Calculated properties

formula; space group; functional; remark; result
Hf2MnRu; #123; r²SCAN; -; "site-projected magnetic moment of Hf -0.30 Bohr magnetons; site-projected magnetic moment of Mn 2.97 Bohr magnetons"
Te38As32Ge30 glass; -; r²SCAN+rVV10; "a learned potential made the glass; this method failed its lab check; its conductivities tend to be low"; "k_AF (T = 100 K) 0.144 W/mK; k_AF (T = 150 K) 0.151 W/mK; k_AF (T = 200 K) 0.154 W/mK; k_AF (T = 250 K) 0.156 W/mK; k_AF (T = 400 K) 0.158 W/mK; k_AF (T = 500 K) 0.158 W/mK"